First-principles data

With r2SCAN meta-GGA, we obtain for Y<sub>2</sub>PdPt<sub>4</sub>Ga<sub>3</sub> (space group P-4m2, no. 115) a volume of the unit cell of 183.1 Å³ and a number of atoms in the cell of 10.
Calculations on Fe<sub>3</sub>CoNi<sub>8</sub> (space group Pmmm, no. 47) with GGA-PBEsol yield a unit-cell volume (Z = 1) of 126.8 Å³.
With WC, we obtain for rock salt HfC a volume of the conventional unit cell of 98.51 Å³, a number of formula units Z of 4 and a volume per atom of 12.31 Å³.
Calculations on Sr<sub>2</sub>Pd<sub>4</sub>As<sub>3</sub>Sb (space group P-4m2, no. 115) with SOGGA yield a volume of the unit cell (10 atoms) of 200.0 Å³ and a volume per atom of 20.00 Å³.